{"formula": "NaSrMg", "sg": "P3m1", "xc": "r2SCAN", "orientationally averaged coefficient of linear thermal expansion α_L at 300 K from fully quasiharmonic r²SCAN calculations [×10⁻⁶ K⁻¹]": 31.9, "r²SCAN fraction of the positive part of CTE(300 K) compensated by modes with γ_i < 0 [%]": 0.00, "isentropic pressure derivative of temperature (∂T/∂p)_S at 300 K (r2SCAN meta-GGA) [K/GPa]": 22.4}
{"formula": "MgTi3N4", "sg": "Pm-3m", "xc": "r2SCAN", "orientationally averaged coefficient of linear thermal expansion α_L at 300 K from fully quasiharmonic r²SCAN calculations [×10⁻⁶ K⁻¹]": 8.6, "r²SCAN fraction of the positive part of CTE(300 K) compensated by modes with γ_i < 0 [%]": 0.00}
{"formula": "CsCl-type TiFe", "xc": "r2SCAN", "orientationally averaged coefficient of linear thermal expansion α_L at 300 K from fully quasiharmonic r²SCAN calculations [×10⁻⁶ K⁻¹]": 6.7, "r²SCAN fraction of the positive part of CTE(300 K) compensated by modes with γ_i < 0 [%]": 0.00}
{"formula": "orthorhombic SrZrO3", "sg": "Pnma", "xc": "r2SCAN", "orientationally averaged coefficient of linear thermal expansion α_L at 300 K from fully quasiharmonic r²SCAN calculations [×10⁻⁶ K⁻¹]": 8.4, "r²SCAN fraction of the positive part of CTE(300 K) compensated by modes with γ_i < 0 [%]": 0.00, "minimum eigenvalue of the thermal expansion tensor at T = 300 K calculated with r2SCAN [×10⁻⁶ K⁻¹]": 1.2, "maximum directional CTE α_max (r2SCAN, 300 K) [×10⁻⁶ K⁻¹]": 11.8, "spread of the three axial thermal expansion coefficients at 300 K (r2SCAN) [×10⁻⁶ K⁻¹]": 10.6, "coefficient of linear thermal expansion α along the lowest-expansion axis (300 K, r²SCAN) [×10⁻⁶ K⁻¹]": 1.2, "expt.": "linear thermal expansion coefficient 10.9 10⁻⁶/K (mean value)"}